First-principles data

At the DFT (r2SCAN) level, Co2IrAl4 (space group R-3m) shows a Fermi-level density of states of 0.59 per eV per atom.

At the DFT (r2SCAN) level, Co12Ta2P7 (space group P-6) shows a Fermi-level density of states of 0.33 per eV per atom.

At the r2SCAN+rVV10 level, TaSb3S8 (space group R-3m) shows a Fermi-level density of states of 0.37 per eV per atom.

According to DFT (r2SCAN), GaIrRh6 (space group P4/mmm) has a Fermi-level density of states of 0.78 per eV per atom.

At the DFT (r2SCAN) level, Sc2Hf4Sn3N3 (space group C2/c) shows a Fermi-level density of states of 0.35 per eV per atom.

According to DFT (r2SCAN), Am4Cm6O19 (space group Cm) has a Fermi-level density of states of 0.33 per eV per atom.

At the DFT (r2SCAN) level, GaPtSm (space group Pnma) shows a Fermi-level density of states of 0.53 per eV per atom.

According to DFT (r2SCAN), Al5Ge (space group Cmmm) has a Fermi-level density of states of 0.37 per eV per atom.

At the DFT (r2SCAN) level, CePdGa (space group Pnma) shows a Fermi-level density of states of 0.66 per eV per atom.

At the DFT (r2SCAN) level, In5Fe2Ti4 (space group P2/m) shows a Fermi-level density of states of 0.51 per eV per atom.

According to DFT (r2SCAN), MgNi4Au (space group F-43m) has a Fermi-level density of states of 0.69 per eV per atom.

At the DFT (r2SCAN) level, Ni15IrGe4 (space group P4/mmm) shows a Fermi-level density of states of 0.72 per eV per atom.

According to DFT (r2SCAN), Y4Si2C (space group C2/m) has a Fermi-level density of states of 0.35 per eV per atom.

At the DFT (r2SCAN) level, Zr3Te (space group I-4) shows a Fermi-level density of states of 0.70 per eV per atom.

According to DFT (r2SCAN), FeIrPt2 (space group Cmmm) has a Fermi-level density of states of 0.77 per eV per atom.

At the DFT (r2SCAN) level, MoV5Sb2 (space group P-4m2) shows a Fermi-level density of states of 0.49 per eV per atom.

According to DFT (r2SCAN), InTa2C (space group P6_3/mmc) has a Fermi-level density of states of 0.40 per eV per atom.

According to DFT (r2SCAN), Y3CoAg (space group P-1) has a Fermi-level density of states of 0.80 per eV per atom.

At the DFT (r2SCAN) level, ZnAg3Y (space group P2_1/m) shows a Fermi-level density of states of 0.36 per eV per atom.

According to DFT (r2SCAN), RhZrSc (space group Cmcm) has a Fermi-level density of states of 0.68 per eV per atom.

According to DFT (r2SCAN), Al3AuLa2 (space group Fmmm) has a Fermi-level density of states of 0.71 per eV per atom.

According to DFT (r2SCAN), RhMg2Sc2 (space group I4/mmm) has a Fermi-level density of states of 0.54 per eV per atom.

At the DFT (r2SCAN) level, Cu2Pd6Hf (space group C2/m) shows a Fermi-level density of states of 0.33 per eV per atom.

At the DFT (r2SCAN) level, MnFeZn2 (space group Cmmm) shows a Fermi-level density of states of 0.54 per eV per atom.